DFT results

At the PET-MAD-S 1.6 (machine-learned potential) level, trigonal Ag2 Ba2 Bi1 Sb1 (P-3m1) (periodic 2/2 multilayer) shows an E_form of -0.88 eV/atom.

According to r2SCAN meta-GGA, Ba2Sr2Ti2Se5S3 (P1) has an E_form of -2.00 eV/atom.

According to DFT-LDA, rhombohedral K1 Rh1 S1 Se1 (R3m) has an E_form of -0.92 eV/atom.

According to r2SCAN meta-GGA, ZnTiN2 (Pna21) has an E_form of -1.06 eV/atom.

At the r2SCAN meta-GGA level, monoclinic C3 Cr4 Mn2 Zn3 (C2/c) shows an E_form of -0.02 eV/atom.

At the HSE06 hybrid DFT level, a nanosheet of monoclinic Fe1 Nb2 S6 (C2/m) (1-layer slab) (remark: doubtful: it includes the strain energy of another functional's geometry) shows an E_form of -0.90 eV/atom.

At the r2SCAN meta-GGA level, orthorhombic Eu3 O16 V4 Y1 (C222) shows an E_form of -3.06 eV/atom.

According to r2SCAN meta-GGA, tetragonal Ag3 Ba1 Sn1 (I4mm) has an E_form of -0.29 eV/atom.

According to OFR2, orthorhombic Al3 Sn3 Zn6 Zr4 (Fmmm) (remark: doubtful: it includes the strain energy of another functional's geometry) has an E_form of -0.38 eV/atom.

According to HSE06 hybrid DFT, LaTcO2N (Pnma) has an E_form of -1.91 eV/atom.

At the r2SCAN meta-GGA level, CsSc(CO3)2 (C2/c) shows an E_form of -2.25 eV/atom.

According to r²SCAN+D3(BJ), CaMg2In2N4 (Cm) (remark: doubtful: it includes the strain energy of another functional's geometry) has an E_form of -0.59 eV/atom.